Computed values

rhombohedral Sb (R-3m), substitutional Au, 3.12% Au | HSE12s | density of states within about 0.4 eV of the Fermi level: 0.234 states/eV per atom
Ti2Cu3 (P4/nmm), (001) facet, Cu-terminated, with Ti, Cu, Cu and Ti beneath | r2SCAN | work function: 4.68 eV
fluorite-type PbF2 | r²SCAN+SOC | valence spin splitting: 0.00 meV | valence spin splitting coefficient α: 0.00 eV Å | conduction spin splitting: 0.00 meV | conduction spin splitting coefficient α: 0.00 eV Å
K2Fe2NpO6 (Cm) | r²SCAN+U | magnetic moment: 0.00 μB/atom
RuAu5Zn6 (Cmmm) | r2SCAN | nearest neighbours (Ru–Zn): 2.64 Å | nearest neighbours (Au–Zn): 2.70 Å
Pm-3m NbIr3(111) on P-6m2 MoP(0001) | r²SCAN+rVV10 | work of separation: 5.56 J/m² | shortest distance across: 2.46 Å | contact potential: 1.07 eV
CeCdPN (R-3m) | HSE06 | calculated least direct gap: 1.27 eV | calculated band gap with spin-orbit coupling: 1.15 eV
RbAgHfTe3 (P21/m) | r²SCAN+rVV10 | elastic constant (C46): 1.4 GPa
As2TeSe2 (R3m), positive charge carriers (holes) | r²SCAN+SOC (remark: The undoped crystal's own electrons and holes change the coefficient by 10 μV/K or more up to 10¹⁸ per cm³ at 600 K and up to 10¹⁹ at 900 K, and the second set's often at heavier doping and lower temperature too. Those values, of which some even have their sign reversed, hang on the gap, and on giving electrons and holes the same relaxation time. r2SCAN usually makes a gap too narrow. HSE06 gives these bands a gap of 0.69 eV) | Seebeck coefficient at 900 K (doping 1e+18 per cm³): -38 μV/K | Seebeck coefficient at 900 K (doping 1e+19 per cm³): 258 μV/K | Seebeck coefficient at 900 K (doping 1e+20 per cm³): 320 μV/K | Seebeck coefficient at 900 K (doping 1e+21 per cm³): 146 μV/K
MgSnSb2 (I-42d), Fe on Sn's site, in the growth that favours it most | r²SCAN+rVV10 with HSE06 band edges | formation energy with Fermi level at valence band top (charge 0): 1.87 eV | formation energy with Fermi level at valence band top (charge -1): 2.01 eV | formation energy with Fermi level at valence band top (charge -2): 2.94 eV | formation energy with Fermi level at valence band top (charge -3): 4.54 eV
K2WO2F4 (C2/m) | optB88-vdW | formation energy: -2.83 eV/atom
Pt2In2O7 (Fd-3m) | r2SCAN | electron effective mass: 1.20 m_e
IrAsTe (P213) | r2SCAN | energy above hull: 0.0 meV/atom | cohesive energy: 4.59 eV/atom | density: 10.98 g/cm³ | formation energy with spin-orbit coupling: -0.486 eV/atom [measured: IrAsTe (pyrite-type derivative): density 11.19 g/cm³ (298 K, X-ray density)]
6H-TlNiF3 | r²SCAN+U | energy above hull: 0.0 meV/atom | density: 7.49 g/cm³ | formation energy with spin-orbit coupling: -2.135 eV/atom
AlB2-type HfB2 (P6/mmm) | HSE06+SOC | undoped Seebeck coefficient (300 K): -10 μV/K | undoped Seebeck coefficient (600 K): -20 μV/K | undoped Seebeck coefficient (900 K): -29 μV/K
V12Au3Al (Pmmm) | r2SCAN | largest spin moment within a sphere: 1.22 μB | mean spin splitting in the top 1 eV of filled states: 0.026 eV | mean spin splitting in the bottom 1 eV of empty states: 0.035 eV | largest spin polarisation of a current: 6 %